Q: What does CAM-B3LYP give for Te_S in BeCu2SiS4 [I-42m] (1 in 20)?
A: The theoretical largest gap near EF is 5.373 eV and the theoretical energy gap between occupied and unoccupied states is 5.373 eV.

Task: estimate the DFT (r2SCAN) result for Ti2VC2Si [P63mc].
Answer: formation energy -0.86 eV per atom

Task: estimate the DFT (r2SCAN) result for Mg4Ni5Sb4 [R3m].
Answer: spectral position of the reflectivity minimum 570 nm and dip reflectance 28 %

Q: What does r2SCAN+U give for K2NaTiF6 [Immm]?
A: The formation energy is -3.37 eV per atom.

Q: What does DFT-PBE give for rutile-type iron difluoride?
A: The formation energy is -1.91 eV per atom.
Measurements on it find a formation enthalpy of -703 kJ/mol (298 K).

Q: What does DFT (r2SCAN) give for Cs4AmO4 [C2/m]?
A: The average Bader charge of Cs is 0.76 e, the average Bader charge of Am is 2.23 e and the average Bader charge of O is -1.31 e.

Q: What does DFT (LDA) give for the (11-20) surface plane of Cs2K2HgSb2 [R-3m] (15.2 Å film)?
A: The surface IP is 2.42 eV.

Task: estimate the hybrid DFT (HSE06) result for N on O's site in MgO [Fm-3m].
Answer: zero-phonon line energy E_ZPL for capture of an electron by the defect with charge 0 4.08 eV, E_rel (e⁻ capture at q = 0) 1.31 eV, mean phonon energy ħω for electron capture at q = 0 71 meV, lower-bound estimate of the Huang–Rhys parameter S for electron trapping in charge state 0 18.3, classical barrier for electron capture by multiphonon emission at a center of charge 0 1.47 eV and photoluminescence peak energy for radiative recombination of a conduction-band electron with the defect in charge state 0 2.77 eV